When La5Si3 (I4/mcm) is calculated with rVV10, the net moment per formula unit is 0.00 μB.

We ran DFT-r2SCAN on monoclinic K2Co2O3 (No. 14) and found that its total magnetic moment per formula unit is 0.00 μ_B.

We ran DFT-PBE on tetragonal bismuth(III) iodide (No. 84) and found that its total magnetic moment is 0.00 μB per formula unit.

We ran DFT-r2SCAN on orthorhombic ZrCu2Be2Al (No. 65) and found that its total spin moment is 0.00 μB per formula unit.

We ran DFT-PBE on CuCdHf2O6 (R3) (remark: doubtful: a missing or small moment may come from starting with too little spin, or none) and found that its total spin moment per formula unit is 0.00 μB.

When cryolite-type Na3CuF6 is calculated with r2SCAN+U (remark: the magnetic order is undecided), the total moment μ_tot is 2.0 μB per formula unit.

We ran DFT-r2SCAN on cubic V4Ni2N (No. 227) and found that its total magnetic moment is 0.00 μB/formula unit.

We ran DFT-HSE06 on orthorhombic Cu2GeSeS2 (No. 44) and found that its total magnetic moment is 0.00 μB per formula unit.

When filled skutterudite CeRu4P12 is calculated with OFR2, the total magnetic moment is 0.00 μB per formula unit.

We ran DFT-r2SCAN on monoclinic Cs2GaAlSe3S (No. 15) and found that its magnetic moment is 0.00 μB per formula unit.

We ran DFT-r2SCAN on tetragonal Sr8CrRh3O16 (No. 121) and found that its total spin moment per formula unit is 1.00 μB.

When RbCuZrSeS2 (Cmcm) is calculated with DFT-HSE06, the total magnetic moment is 0.00 μB/formula unit.

We ran DFT-HSE06 on tetragonal Ti2Cu3 (No. 139) (remark: other calculations of this phase find no net moment) and found that its magnetic moment per formula unit is 1.53 μB.

When trigonal Co2RhSi (No. 164) is calculated with DFT-r2SCAN (remark: the magnetic order is undecided), the net moment per formula unit is 3.38 μB.

We ran LDA+SOC on hexagonal Mn3Ge and found that its total spin moment per formula unit is 5.67 μB.

We ran OFR2 on L10 PtNi (No. 123) and found that its net moment per formula unit is 1.08 μB.

We ran DFT-r2SCAN on cubic LiGaSi (No. 216) and found that its net moment per formula unit is 0.00 μB.

We ran DFT-r2SCAN on tetragonal AgCuIn2S4 (No. 82) and found that its net magnetic moment is 0.00 μB per formula unit.

When tetragonal Fe2Ir4GaAl (No. 123) is calculated with r2SCAN-L, the magnetic moment is 8.79 μB per formula unit.

We ran DFT-r2SCAN on orthorhombic Fe2Co5Ge (No. 55) and found that its net magnetic moment is 13.77 μB/formula unit.

When orthorhombic ErPt (No. 62) is calculated with DFT-r2SCAN (remark: 4f moments left out), the magnetic moment is 0.00 μB per formula unit.

We ran DFT-PBEsol on orthorhombic La3Ni3Zn (No. 63) and found that its total magnetic moment is 0.00 μB/formula unit.

We ran PBE+D3 on monoclinic Mg2CdZn2CuO6 (No. 8) (remark: another spin order may be lower) and found that its magnetic moment is 1.00 μB/formula unit.

When Ga2MnWO8 (Cmmm) is calculated with r2SCAN+rVV10 (remark: other calculations of this phase find no net moment), the total magnetic moment is 3.0 μB/formula unit.